First-principles data

Al2MgO4 glass, Na_i defect, ⟨…⟩ over sites; HSE06 (remark: this method failed its lab check; a learned potential made the glass; the carrier often lies away from the defect); (0/+) CTL above the VBM 5.08 eV; (0/+) CTL below the CBM 0.10 eV
Ba3W2O9 (R-3c), Pm on Ba's site; HSE06 (remark: 4f levels left out); (−/+) CTL above the VBM 3.93 eV; (−/+) CTL below the CBM 1.08 eV
ordered Cd0.5Zn0.5Se (P3m1), Se_Cd defect; r2SCAN+rVV10 with HSE06 band edges (remark: further charges may be stable); (+/2+) CTL above the VBM 0.21 eV; (+/2+) CTL below the CBM 1.55 eV; (0/+) CTL above the VBM 0.53 eV; (0/+) CTL below the CBM 1.23 eV; (2−/0) CTL above the VBM 1.35 eV; (2−/0) CTL below the CBM 0.41 eV
Bi2GeTe4 (R-3m), V_Te defect, multiplicity 6, Wyckoff letter c, fractional position 0, 0, 0.13; r2SCAN+rVV10 with HSE06 band edges (remark: further charges may be stable); (2−/2+) CTL above the VBM 0.54 eV; (2−/2+) CTL below the CBM 0.46 eV
SbS2 (C2/m), V_S defect, Wyckoff site 4i, x = 0.42, y = 0, z = 0.45; HSE06; (2−/0) CTL above the VBM 1.23 eV; (2−/0) CTL below the CBM 0.49 eV
BaGa2Se4 (Cccm), V_Se defect, 8l site at (0.24, 0.91, 0); HSE06; (+/2+) CTL above the VBM 1.08 eV; (+/2+) CTL below the CBM 1.73 eV; (0/+) CTL above the VBM 1.20 eV; (0/+) CTL below the CBM 1.61 eV; (−/0) CTL above the VBM 2.80 eV; (−/0) CTL below the CBM 0.01 eV
beta-RbSmMo2O8, Mg on Sm's site; DD-RSH-CAM (remark: 4f levels left out); (0/+) CTL above the VBM 1.72 eV; (0/+) CTL below the CBM 5.38 eV; (−/0) CTL above the VBM 2.84 eV; (−/0) CTL below the CBM 4.27 eV
SiSe2 (P21/c), Br_Se defect, on the 4e position, fractional coordinates 0.49, 0.19, 0.73; DD-RSH-CAM; (0/+) CTL above the VBM 2.41 eV; (0/+) CTL below the CBM 1.45 eV; (−/0) CTL above the VBM 2.65 eV; (−/0) CTL below the CBM 1.22 eV